Simulation summary

| compound | space group | theory | result | measured |
|---|---|---|---|---|
| AgAu₄ | Immm, orthorhombic | r2SCAN | shear modulus 23.8 GPa; E 67.6 GPa; transverse contraction ratio 0.42; calculated density 17 g/cm³; bulk modulus (K) 145 GPa; universal elastic anisotropy (AU) 0.96 | - |
| Ti(SeO3)2 | R3 | r2SCAN+rVV10 | shear modulus 22.6 GPa; E 55.6 GPa; transverse contraction ratio 0.23; calculated density 3.97 g/cm³; bulk modulus (K) 27.3 GPa; universal elastic anisotropy (AU) 2.1 | - |
| VMn₂Fe | F4̄3m, cubic | r2SCAN | shear modulus 36.5 GPa; E 94.9 GPa; transverse contraction ratio 0.30; calculated density 6.55 g/cm³; bulk modulus (K) 78.8 GPa; universal elastic anisotropy (AU) 6.8 | - |
| Sr₂Cu(BO₃)₂ | C2/m, monoclinic | r2SCAN | shear modulus 32.3 GPa; E 85.3 GPa; transverse contraction ratio 0.32; calculated density 4.52 g/cm³; bulk modulus (K) 60.5 GPa; universal elastic anisotropy (AU) 5.0 | - |
| Co₄NbNTe₄ | I4/m, tetragonal | r2SCAN | shear modulus 30 GPa; E 78 GPa | - |
| Nb₃N₂ | Immm, orthorhombic | r2SCAN | shear modulus 120 GPa; E 313 GPa | - |
| Mg₂Zr₂Ti | I4/mmm, tetragonal | r2SCAN | shear modulus 40.5 GPa; E 101 GPa; transverse contraction ratio 0.25; calculated density 4.26 g/cm³; bulk modulus (K) 66.9 GPa; universal elastic anisotropy (AU) 1.2 | - |
| YCuS2 | Pnma | r2SCAN | shear modulus 31.8 GPa; E 84.0 GPa; transverse contraction ratio 0.32; calculated density 4.34 g/cm³; bulk modulus (K) 77.0 GPa; universal elastic anisotropy (AU) 0.41 | - |
| Co₂Ga₃ | P3̄m1, trigonal | r2SCAN | shear modulus 75.6 GPa; E 192 GPa; transverse contraction ratio 0.27; calculated density 8.06 g/cm³; bulk modulus (K) 141 GPa; universal elastic anisotropy (AU) 0.40 | - |
| BaSr4O5 | C2/m | r2SCAN | shear modulus 53.1 GPa; E 133 GPa; transverse contraction ratio 0.25; calculated density 5.24 g/cm³; bulk modulus (K) 88.2 GPa; universal elastic anisotropy (AU) 0.04 | - |
| Zr5Pb3Te | P63/mcm | r2SCAN | shear modulus 56.8 GPa; E 144 GPa; transverse contraction ratio 0.27; calculated density 9.55 g/cm³; bulk modulus (K) 101 GPa; universal elastic anisotropy (AU) 0.05 | - |
| zinc nitrate | R3̄, rhombohedral | r2SCAN | shear modulus 18.1 GPa; E 47.9 GPa; transverse contraction ratio 0.32; calculated density 3.10 g/cm³; bulk modulus (K) 44.5 GPa; universal elastic anisotropy (AU) 0.79 | - |
| strontium selenite | Pnma, orthorhombic | r2SCAN | shear modulus 29 GPa; E 74 GPa | - |
| BeIn₂Si₅S₁₂ | P1, triclinic | r2SCAN | shear modulus 20 GPa; E 49 GPa | - |
| Co₄ZnGa₅ | P4/mmm, tetragonal | r2SCAN | shear modulus 61.7 GPa; E 162 GPa; transverse contraction ratio 0.32; calculated density 8.72 g/cm³; bulk modulus (K) 148 GPa; universal elastic anisotropy (AU) 0.91 | - |
| BaSr2(AsO4)2 | R-3m | r2SCAN | shear modulus 42.0 GPa; E 108 GPa; transverse contraction ratio 0.29; calculated density 5.23 g/cm³; bulk modulus (K) 85.5 GPa; universal elastic anisotropy (AU) 0.33 | - |
| CuV₃(PO₄)₄ | Pm, monoclinic | r2SCAN+U | shear modulus 46.9 GPa; E 110 GPa; transverse contraction ratio 0.18; calculated density 3.60 g/cm³; bulk modulus (K) 56.7 GPa; universal elastic anisotropy (AU) 1.0 | - |
| Ti₃MoB₄ | Pm, monoclinic | r2SCAN | shear modulus 205 GPa; E 480 GPa | - |
| Yb4Mg4Fe3H22 | P-43m | r2SCAN | shear modulus 51.3 GPa; E 124 GPa; transverse contraction ratio 0.21; calculated density 5.73 g/cm³; bulk modulus (K) 71.6 GPa; universal elastic anisotropy (AU) 0.00 | - |
| La₆PdSe₅ | C2/m, monoclinic | r2SCAN+rVV10 | shear modulus 32.6 GPa; E 85.0 GPa; transverse contraction ratio 0.30; calculated density 6.56 g/cm³; bulk modulus (K) 72.3 GPa; universal elastic anisotropy (AU) 1.0 | - |
| palladium selenite | C2/m, monoclinic | r2SCAN+rVV10 | shear modulus 18.6 GPa; E 47.7 GPa; transverse contraction ratio 0.29; calculated density 5.34 g/cm³; bulk modulus (K) 31.6 GPa; universal elastic anisotropy (AU) 4.6 | - |
| zinc molybdate | C2/c, monoclinic | r2SCAN+rVV10 | shear modulus 36.4 GPa; E 92.1 GPa; transverse contraction ratio 0.27; calculated density 5.34 g/cm³; bulk modulus (K) 41.5 GPa; universal elastic anisotropy (AU) 3.1 | ZnMoO4 (P-1): density = 4.34 g/cm³ |
| Al₁₂W₅N₁₃ | I4̄m2, tetragonal | r2SCAN | shear modulus 129 GPa; E 326 GPa | - |
| Y₂MnRu₂ | Immm, orthorhombic | r2SCAN | shear modulus 35.6 GPa; E 96.0 GPa; transverse contraction ratio 0.35; calculated density 7.19 g/cm³; bulk modulus (K) 104 GPa; universal elastic anisotropy (AU) 0.20 | - |